Simulation summary

Compound & Space group & Theory & Atomic volume [Å3/atom] \\
\hline
ordered NiGa0.25Al0.75 & #123 & DFT-r2SCAN & 11.8 \\